{"compound": "LiNpBr5", "space_group": "#15", "method": "r²SCAN+U", "Bader volume averaged over Li sites [Å^3]": 4.0, "Bader volume averaged over Np sites [Å^3]": 19.8, "Bader volume averaged over Br sites [Å^3]": 42.6}
{"compound": "SrCaAuSi3", "space_group": "#69", "method": "DFT-r2SCAN", "Bader volume averaged over Sr sites [Å^3]": 18.6, "Bader volume averaged over Ca sites [Å^3]": 14.7, "Bader volume averaged over Au sites [Å^3]": 30.7, "Bader volume averaged over Si sites [Å^3]": 23.6}
{"compound": "NH4BAsO4F", "space_group": "#9", "method": "r²SCAN+rVV10", "Bader volume averaged over N sites [Å^3]": 14.1, "Bader volume averaged over H sites [Å^3]": 2.6, "Bader volume averaged over B sites [Å^3]": 1.1, "Bader volume averaged over As sites [Å^3]": 7.7, "Bader volume averaged over O sites [Å^3]": 15.3, "Bader volume averaged over F sites [Å^3]": 15.0}
{"compound": "LiV(SO4)2", "space_group": "#1", "method": "r²SCAN+U", "Bader volume averaged over Li sites [Å^3]": 3.2, "Bader volume averaged over V sites [Å^3]": 8.0, "Bader volume averaged over S sites [Å^3]": 3.4, "Bader volume averaged over O sites [Å^3]": 15.5}
{"compound": "Mg4Pt2GeSi", "space_group": "P-6m2", "method": "DFT-r2SCAN", "Bader volume averaged over Mg sites [Å^3]": 6.2, "Bader volume averaged over Pt sites [Å^3]": 35.6, "Bader volume averaged over Ge sites [Å^3]": 21.4, "Bader volume averaged over Si sites [Å^3]": 20.4}
{"compound": "La2Fe5B4", "space_group": "#69", "method": "DFT-r2SCAN", "Bader volume averaged over La sites [Å^3]": 19.3, "Bader volume averaged over Fe sites [Å^3]": 11.9, "Bader volume averaged over B sites [Å^3]": 10.8}
{"compound": "C12H14Br2CuN2", "space_group": "#14", "method": "r²SCAN+rVV10", "Bader volume averaged over N sites [Å^3]": 12.3, "Bader volume averaged over H sites [Å^3]": 6.6, "Bader volume averaged over Cu sites [Å^3]": 12.2, "Bader volume averaged over C sites [Å^3]": 10.3, "Bader volume averaged over Br sites [Å^3]": 36.0}
{"compound": "MnP4O12", "space_group": "#14", "method": "r²SCAN+U", "Bader volume averaged over Mn sites [Å^3]": 6.4, "Bader volume averaged over P sites [Å^3]": 2.9, "Bader volume averaged over O sites [Å^3]": 15.3}
{"compound": "Zr3RuGa3Ge2", "space_group": "#189", "method": "DFT-r2SCAN", "Bader volume averaged over Zr sites [Å^3]": 15.1, "Bader volume averaged over Ru sites [Å^3]": 19.9, "Bader volume averaged over Ga sites [Å^3]": 15.4, "Bader volume averaged over Ge sites [Å^3]": 22.1}
{"compound": "Ba2Sr3Au4", "space_group": "#14", "method": "DFT-r2SCAN", "Bader volume averaged over Ba sites [Å^3]": 31.7, "Bader volume averaged over Sr sites [Å^3]": 21.7, "Bader volume averaged over Au sites [Å^3]": 41.8}
{"compound": "La8PtZn2", "space_group": "#12", "method": "DFT-r2SCAN", "Bader volume averaged over La sites [Å^3]": 30.1, "Bader volume averaged over Pt sites [Å^3]": 35.9, "Bader volume averaged over Zn sites [Å^3]": 31.1}
{"compound": "Sc3Zn2Al4", "space_group": "#12", "method": "DFT-r2SCAN", "Bader volume averaged over Sc sites [Å^3]": 12.2, "Bader volume averaged over Zn sites [Å^3]": 23.9, "Bader volume averaged over Al sites [Å^3]": 19.1}
{"compound": "NbPd5Pt6", "space_group": "Immm", "method": "DFT-r2SCAN", "Bader volume averaged over Nb sites [Å^3]": 11.4, "Bader volume averaged over Pd sites [Å^3]": 14.2, "Bader volume averaged over Pt sites [Å^3]": 16.7}
{"compound": "hexagonal antiperovskite LiBa3N", "method": "r²SCAN+rVV10", "Bader volume averaged over Li sites [Å^3]": 18.1, "Bader volume averaged over Ba sites [Å^3]": 41.8, "Bader volume averaged over N sites [Å^3]": 18.9}
{"compound": "PtSnP", "space_group": "P21/c", "method": "DFT-r2SCAN", "Bader volume averaged over Pt sites [Å^3]": 20.6, "Bader volume averaged over Sn sites [Å^3]": 19.5, "Bader volume averaged over P sites [Å^3]": 17.9}
{"compound": "Sr6Ca7", "space_group": "R-3m", "method": "DFT-r2SCAN", "Bader volume averaged over Sr sites [Å^3]": 41.0, "Bader volume averaged over Ca sites [Å^3]": 51.6}